Computed values

orthorhombic CsRb₃TeHI (space group Imm2, No. 44), +1.5% [100]/[010] shear strain
functional: DFT-PBEsol
remark: without LO-TO splitting
highest zone-center phonon: 698 cm⁻¹

rhombohedral Na₂Li₂SrP₂ (space group R-3m, No. 166)
functional: SevenNet-l3i5 (machine-learned potential)
remark: without LO-TO splitting
highest zone-center phonon: 345 cm⁻¹

monoclinic Sr₆TiIr₂O₁₂ (space group C2/m, No. 12)
functional: DFT-r2SCAN
remark: has imaginary modes; without LO-TO splitting
highest zone-center phonon: 827 cm⁻¹

hexagonal Ba₃InRuIrO₉ (space group P6₃mc, No. 186)
functional: DFT-r2SCAN
remark: without LO-TO splitting
highest zone-center phonon: 775 cm⁻¹

orthorhombic V₃Pd (space group Cmmm, No. 65)
functional: SevenNet-l3i5 (machine-learned potential)
remark: without LO-TO splitting
highest zone-center phonon: 320 cm⁻¹

SrMo(BO3)2 (space group R-3)
functional: r2SCAN+U
remark: without LO-TO splitting
highest zone-center phonon: 1200 cm⁻¹

Al3P2As (space group C222), at 3 GPa
functional: DFT-r2SCAN
remark: without LO-TO splitting
highest zone-center phonon: 462 cm⁻¹

orthorhombic Nb₂Pd (space group Fmmm, No. 69)
functional: DFT-r2SCAN
remark: without LO-TO splitting
highest zone-center phonon: 230 cm⁻¹

tetragonal Sn₂PbSi₅ (space group P-42m, No. 111), uniaxially strained by -2.25% along [001], zero transverse strain
functional: GFN1-xTB (tight binding)
remark: without LO-TO splitting
highest zone-center phonon: 437 cm⁻¹

monoclinic NaNiO₂ (space group P2₁/c, No. 14), +4.5% [100]/[010] shear strain
functional: DFT-PBEsol
remark: without LO-TO splitting
highest zone-center phonon: 555 cm⁻¹

tetragonal Ta₂CrFe (space group P4/mmm, No. 123)
functional: DFT-r2SCAN
remark: without LO-TO splitting
highest zone-center phonon: 296 cm⁻¹

cubic Ta₂NbIr (space group Fm-3m, No. 225)
functional: DFT (LDA)
remark: without LO-TO splitting
highest zone-center phonon: 242 cm⁻¹

monoclinic ordered Hg₀.₂₅Zn₀.₅Cd₀.₂₅S₀.₂₅Se₀.₇₅ (space group Cm, No. 8), +1.5% (001) biaxial strain
functional: DFT-r2SCAN
remark: without LO-TO splitting
highest zone-center phonon: 264 cm⁻¹

cubic Ti₃AlB (space group Pm-3m, No. 221)
functional: DFT-PBEsol
remark: without LO-TO splitting
highest zone-center phonon: 721 cm⁻¹

rhombohedral TaW₂B₆ (space group R-3m, No. 166), -0.5% axial strain in the [11-20] direction
functional: DFT-PBEsol
remark: without LO-TO splitting
highest zone-center phonon: 907 cm⁻¹

tetragonal Ru₃GeSi₂ (space group P4/mmm, No. 123)
functional: DFT-PBEsol
remark: without LO-TO splitting
highest zone-center phonon: 450 cm⁻¹